Computed values

Formula; Symmetry; Functional; Result
Y₂PdIn₃; Pmm2; r2SCAN; "electrons per atom (filled shells, Y 4d) 2.0; band centre from the Fermi level (filled shells, Y 4d) -2.15 eV; electrons per atom (filled shells, Pd 4d) 9.3; band centre from the Fermi level (filled shells, Pd 4d) -3.04 eV; electrons per atom (filled shells, In 5s) 1.1; band centre from the Fermi level (filled shells, In 5s) -6.12 eV"
TiMn₂Ga₄; I4/mmm; r2SCAN; "electrons per atom (filled shells, Ga 4p) 2.4; band centre from the Fermi level (filled shells, Ga 4p) -4.02 eV"
Pd2AuIn; Pmma; r2SCAN; "electrons per atom (filled shells, In 5p) 2.1; band centre from the Fermi level (filled shells, In 5p) -4.07 eV"
CaEu2V2O8; R-3m; r2SCAN; "electrons per atom (filled shells, O 2p) 4.8; band centre from the valence band top (filled shells, O 2p) -5.38 eV"
Y₂Pt₄Ge₃Sb; P4̄m2; r2SCAN; "electrons per atom (filled shells, Y 4d) 2.0; band centre from the Fermi level (filled shells, Y 4d) -2.75 eV; electrons per atom (filled shells, Pt 5d) 9.0; band centre from the Fermi level (filled shells, Pt 5d) -4.01 eV; electrons per atom (filled shells, Ge 4s) 1.4; band centre from the Fermi level (filled shells, Ge 4s) -9.36 eV"
Sc₃Bi₂Se; Fddd; r2SCAN; "electrons per atom (filled shells, Sc 3d) 1.8; band centre from the Fermi level (filled shells, Sc 3d) -2.67 eV; electrons per atom (filled shells, Bi 6s) 1.7; band centre from the Fermi level (filled shells, Bi 6s) -11.47 eV; electrons per atom (filled shells, Bi 6p) 4.0; band centre from the Fermi level (filled shells, Bi 6p) -2.90 eV"
Pt₅CdAs; P4/mmm; r2SCAN; "electrons per atom (filled shells, Pt 5d) 9.0; band centre from the Fermi level (filled shells, Pt 5d) -2.98 eV; electrons per atom (filled shells, Cd 4d) 10; band centre from the Fermi level (filled shells, Cd 4d) -8.57 eV; electrons per atom (filled shells, As 4s) 1.6; band centre from the Fermi level (filled shells, As 4s) -12.63 eV"
YPd₄Ga₈; I4/mmm; r2SCAN; "electrons per atom (filled shells, Ga 4p) 2.1; band centre from the Fermi level (filled shells, Ga 4p) -4.14 eV"
LaYMn4Ge4; P4/mmm; r2SCAN; "electrons per atom (filled shells, La 5d) 2.2; band centre from the Fermi level (filled shells, La 5d) -2.75 eV; electrons per atom (filled shells, La 4f) 0.2; band centre from the Fermi level (filled shells, La 4f) -1.75 eV; electrons per atom (filled shells, Y 4d) 2.1; band centre from the Fermi level (filled shells, Y 4d) -2.79 eV"
Zr₃Pt₄; R3̄; r2SCAN; "electrons per atom (filled shells, Zr 4d) 2.9; band centre from the Fermi level (filled shells, Zr 4d) -3.11 eV; electrons per atom (filled shells, Pt 5d) 8.9; band centre from the Fermi level (filled shells, Pt 5d) -3.88 eV"
(NH₄)₂NbCl₆; Fm3̄m; r2SCAN+rVV10; "electrons per atom (filled shells, N 2p) 4.2; band centre from the valence band top (filled shells, N 2p) -9.98 eV; electrons per atom (filled shells, H 1s) 0.4; band centre from the valence band top (filled shells, H 1s) -9.98 eV; electrons per atom (filled shells, Nb 4d) 3.2; band centre from the valence band top (filled shells, Nb 4d) -4.14 eV"
TiPtAuAl; F-43m; r2SCAN; "electrons per atom (filled shells, Al 3p) 2.6; band centre from the Fermi level (filled shells, Al 3p) -4.15 eV"
MnNi₃; Cmmm; r2SCAN; "electrons per atom (filled shells, Mn 3d) 5.7; band centre from the Fermi level (filled shells, Mn 3d) -2.62 eV; electrons per atom (filled shells, Ni 3d) 8.8; band centre from the Fermi level (filled shells, Ni 3d) -2.20 eV"
YRh4In; F-43m; r2SCAN; "electrons per atom (filled shells, Y 4d) 2.1; band centre from the Fermi level (filled shells, Y 4d) -2.45 eV; electrons per atom (filled shells, Rh 4d) 8.3; band centre from the Fermi level (filled shells, Rh 4d) -2.46 eV; electrons per atom (filled shells, In 5s) 1.1; band centre from the Fermi level (filled shells, In 5s) -6.27 eV"
KTlPaI6; P-31c; r2SCAN+rVV10; "electrons per atom (filled shells, Pa 5f) 1.8; band centre from the valence band top (filled shells, Pa 5f) -0.91 eV; electrons per atom (filled shells, I 5p) 5.3; band centre from the valence band top (filled shells, I 5p) -2.53 eV"
AuSH; Aem2; r2SCAN+rVV10; "electrons per atom (filled shells, Au 5d) 9.6; band centre from the valence band top (filled shells, Au 5d) -3.66 eV; electrons per atom (filled shells, H 1s) 0.6; band centre from the valence band top (filled shells, H 1s) -6.73 eV; electrons per atom (filled shells, S 3p) 4.5; band centre from the valence band top (filled shells, S 3p) -4.70 eV"
K3Tb2DyO6; C2/m; r2SCAN; "electrons per atom (filled shells, K 3p) 6.0; band centre from the valence band top (filled shells, K 3p) -12.20 eV; electrons per atom (filled shells, Tb 5d) 1.3; band centre from the valence band top (filled shells, Tb 5d) -1.61 eV; electrons per atom (filled shells, Dy 5d) 1.3; band centre from the valence band top (filled shells, Dy 5d) -1.60 eV"
V₃O₄F₂; P2₁; r2SCAN+U; "electrons per atom (filled shells, V 3d) 3.0; band centre from the valence band top (filled shells, V 3d) -3.01 eV; electrons per atom (filled shells, O 2p) 4.9; band centre from the valence band top (filled shells, O 2p) -4.48 eV; electrons per atom (filled shells, F 2p) 5.6; band centre from the valence band top (filled shells, F 2p) -6.55 eV"
PdGaSn3; C2/m; r2SCAN; "electrons per atom (filled shells, Pd 4d) 9.3; band centre from the Fermi level (filled shells, Pd 4d) -3.98 eV; electrons per atom (filled shells, Ga 4s) 1.3; band centre from the Fermi level (filled shells, Ga 4s) -5.99 eV; electrons per atom (filled shells, Ga 4p) 1.9; band centre from the Fermi level (filled shells, Ga 4p) -4.15 eV"
RbTl₂AlF₆; R3̄m; r2SCAN; "electrons per atom (filled shells, Rb 4p) 6.0; band centre from the valence band top (filled shells, Rb 4p) -7.99 eV; electrons per atom (filled shells, Tl 6s) 1.8; band centre from the valence band top (filled shells, Tl 6s) -1.78 eV; electrons per atom (filled shells, Tl 6p) 0.4; band centre from the valence band top (filled shells, Tl 6p) -2.51 eV"
Zr5Al2Te2; Cmce; r2SCAN; "electrons per atom (filled shells, Te 5p) 4.3; band centre from the Fermi level (filled shells, Te 5p) -4.62 eV"
AgCu₂SbSe₄; I4̄2m; r2SCAN; "electrons per atom (filled shells, Sb 5p) 2.6; electrons per atom (filled shells, Se 4p) 4.7; band centre from the Fermi level (filled shells, Se 4p) -3.69 eV"
Li₂BiPuO₆; R3̄; r2SCAN+U; "electrons per atom (filled shells, Pu 5f) 4.7; band centre from the valence band top (filled shells, Pu 5f) -2.33 eV; electrons per atom (filled shells, O 2p) 4.7; band centre from the valence band top (filled shells, O 2p) -2.57 eV"
SrCdCo₂F₈; Cmmm; r2SCAN+U; "electrons per atom (filled shells, Cd 4d) 10; band centre from the valence band top (filled shells, Cd 4d) -6.51 eV; electrons per atom (filled shells, Co 3d) 7.1; band centre from the valence band top (filled shells, Co 3d) -2.14 eV; electrons per atom (filled shells, F 2p) 5.8; band centre from the valence band top (filled shells, F 2p) -3.54 eV"